DFT results

## Pd2AuIn (space group P4/mmm)
hybrid DFT (HSE06) results
C33: 198.3 GPa
C44: 75.79 GPa
Poisson's ratio (Voigt–Reuss–Hill average): 0.331
longitudinal sound velocity vl (polycrystalline): 4.116 km/s
transverse acoustic velocity vT in polycrystalline form: 2.069 km/s
elastic-constant Debye temperature TD: 270.6 K

## La3Ir2 (space group R-3)
DFT (r2SCAN) results
density of states at the Fermi energy: 0.80 per eV per atom

## VCr₃Mn₄ (space group No. 47)
DFT (r2SCAN) results
reflectivity at 450 nm: 43 %
reflectivity at 550 nm: 43 %
reflectivity at 633 nm: 44 %
reflectivity at 650 nm: 44 %

## Sc₂Zn₁₆Sn (space group No. 160)
DFT (r2SCAN) results
interband ε2 at 3 eV: 25
interband ε2 at 5 eV: 4.7

## AgBiSnS3 (space group P21/m), electrons
HSE06+SOC results
absolute Seebeck coefficient S(T = 600 K) at doping level N = 1e+18 cm⁻³: -645 μV K⁻¹
absolute Seebeck coefficient S(T = 600 K) at doping level N = 1e+19 cm⁻³: -448 μV K⁻¹
absolute Seebeck coefficient S(T = 600 K) at doping level N = 1e+20 cm⁻³: -257 μV K⁻¹
absolute Seebeck coefficient S(T = 600 K) at doping level N = 1e+21 cm⁻³: -103 μV K⁻¹

## NaCeGa₄S₈ (space group No. 70)
hybrid DFT (HSE06) results
computed smallest direct gap: 3.22 eV

## Tm4O4(BO3)Cl (space group P21/c), interstitial Cl, in the growth that favours it most
r2SCAN with HSE06 band edges results
defect formation energy of the +1 charge state for EF at the valence band edge: 2.25 eV
defect formation energy of the 0 charge state for EF at the valence band edge: 3.92 eV

## Ba₂TcF₈ (space group No. 12)
DFT (r2SCAN) results
electron effective mass mn* (density of states): 24 m₀
effective DOS Nc (T = 300 K): 2.9e+21 per cm³
CB1–CB2 separation within the CBM spin channel: 0.12 eV
energy separation to the opposite-spin conduction band minimum: 1.14 eV
hole effective mass mp*: 30 m₀
m*_DOS,h: 16 m₀